First-principles data

With r2SCAN+rVV10, we obtain for P2/c InNbO4(010) on P63mc AlN(11-20) an interface separation energy of 3.11 J/m^2, a shortest interfacial contact distance of 1.79 Å and an interfacial dipole shift of 0.224 eV. With r2SCAN meta-GGA, we obtain for Y3NiAl2 (Pnma, orthorhombic) a nearest-neighbour Ni–Al distance of 2.54 Å, a nearest-neighbour Y–Ni distance of 2.83 Å and a nearest-neighbour Y–Al distance of 2.98 Å. Calculations on La7VO7Se5 (Cmcm, orthorhombic) with HSE06 hybrid DFT yield a computed bandgap energy of 2.18 eV. Calculations on Ti3Nb2Mn5 (R-3m, rhombohedral) with r2SCAN meta-GGA yield a mass density of 6.70 g cm⁻³, a cohesive energy of 4.39 eV atom⁻¹ and a D(E_F) of 0.72 per eV per atom. With r2SCAN+rVV10, we obtain for BiSF (Pnma, orthorhombic) a root mean square displacement (RMSD) of F along the crystallographic a axis at 298 K of 0.118 Å, a F rms displacement from equilibrium along b, ⟨u_b²⟩^(1/2), at 298 K of 0.100 Å and a root-mean-square displacement of fluorine along the c axis at 298 K of 0.128 Å. With r2SCAN meta-GGA, we obtain for the (114) face of CuAl3As2Se2 (P-4m2, tetragonal) (top layer CuAl3As2Se2, then CuAl3As2Se2) a surface energy γ of 0.67 J/m^2. Calculations on LaCu3Fe4O12 (Im-3) with r2SCAN + spin-orbit coupling yield an orbital contribution to the Fe magnetic moment with spins oriented along the a axis of 0.015 μB. Calculations on a F-on-Te substitution (F_Te) in ordered Hg0.5Cd0.5Te (P3m1, trigonal) (position 1a, x/a = 0, y/b = 0, z/c = 0.37) with HSE06 hybrid DFT yield a transition level ε(0/+1) measured from the VBM of 0.61 eV and a transition level ε(0/+1) measured down from the CBM of 0.00 eV. With r2SCAN+rVV10, we obtain for Cs3Tl3SrBr8 (R-3m) a principal EFG component V_zz at the Cs site of -6.37 ×10²¹ V/m², an EFG asymmetry parameter η at the Cs site of 0.09, a Cs quadrupolar coupling constant C_Q (absolute value) of 0.529 MHz, a highest pure quadrupole resonance frequency of cesium of 0.113 MHz, a principal EFG component V_zz at the Tl site of 3.86 ×10²¹ V/m² and an EFG asymmetry parameter η at the Tl site of 0.36. With r2SCAN+rVV10, we obtain for the (010) face of Si2OTeF4 (Cmcm, orthorhombic) a surface energy γ of 0.13 J/m^2. Calculations on Cs4Cu3AuSi4S12 (C2, monoclinic) with r2SCAN+rVV10 yield a mass density of 3.61 g cm⁻³, a decomposition energy ΔE_d (compound minus competing phases) of 47 meV atom⁻¹ and a cohesive energy of 4.07 eV atom⁻¹. With DFT (PBEsol), we obtain for KPrS2 (R-3m, rhombohedral) a density of electronic states g(E) within roughly 0.2 eV on either side of the Fermi level of 1.592 states/eV per atom, a Fermi-surface average of v_F of 0.462 10⁵ m/s, a spin polarization P close to the Fermi level of 100 %, a VRH shear modulus G of 25.04 GPa, an E_Hill of 62.43 GPa and a c11 of 83.02 GPa.